Simulation summary

Compound	Symmetry	System	Functional	Remark	Result
ZrHfO4	Pc	Y–Al complex (Y_{Zr}–Al_{Hf}), atomically ordered alloy	PBE0	-	association energy for Al_{Hf} (q = -1) + Y_{Zr} (q = -1) -> (Al_{Hf}-Y_{Zr}) (q = -2) (> 0 is attractive) -0.02 eV
Ti3Zn	Pmmn	-	r²SCAN	-	ΔEf -0.10 eV atom⁻¹
Os2Y3O10	P-1	-	r²SCAN	-	abs(m_spin) on Os (SOC) 0.20 μ_B; net spin moment with SOC 0.96 μB per formula unit
Cd2CoBr6	P-31m	-	HSE	-	computed band-gap energy 3.60 eV
Pt9Cr2V	P4/mmm	-	r2SCAN+SOC	-	Cr orbital magnetic moment (spin quantization axis along c) 0.107 μ_B; Cr orbital magnetic moment (spin quantization axis along a) 0.111 μ_B
GaPd2La2	C2/m	-	r²SCAN	-	La-5d N(EF) per eV per La atom 1.06; La-4f N(EF) per eV per La atom 0.11; Pd-4d N(EF) per eV per Pd atom 0.16; Ga-4s N(EF) per eV per Ga atom 0.048; Ga-4p N(EF) per eV per Ga atom 0.68
Sr2GeSe4	Ama2	at 300 K	r2SCAN+rVV10	-	intragrain lattice thermal conductivity along a for a grain size of 100 nm 0.55 W/m·K; grain-interior phonon thermal conductivity parallel to b at 100 nm grain size 0.52 W/m·K; lattice thermal conductivity along the c axis within a single 100 nm grain 0.56 W/m·K
double perovskite YBa2SbO6	-	-	r²SCAN	-	ΔEf -2.95 eV atom⁻¹
Tl3ClBr2	P-3m1	-	HSE	-	lowest ω_opt(Γ) (< 0 if imaginary) 25.05 cm-1
Ta2SnSrO7	I-4m2	n-type carriers	r2SCAN+SOC	The undoped crystal's own electrons and holes change the coefficient by 10 μV/K or more up to 10¹⁹ per cm³ at 900 K, and the second set's often at heavier doping and lower temperature too. Those values hang on the gap, and on giving electrons and holes the same relaxation time. r2SCAN usually makes a gap too narrow. HSE06 gives these bands a gap of 1.33 eV	thermopower S with 1e+18 carriers/cm³ at 600 K -549 uV/K; thermopower S with 1e+19 carriers/cm³ at 600 K -357 uV/K; thermopower S with 1e+20 carriers/cm³ at 600 K -171 uV/K; thermopower S with 1e+21 carriers/cm³ at 600 K -37 uV/K
K2CdCl4	C2/m	(100) surface, 5.7 Å film	GGA-PBEsol	-	valence band maximum below the vacuum level 5.89 eV
HgCu2Rb3F9	C2	-	r2SCAN+U	-	cell volume per atom 15.3 Å³ per atom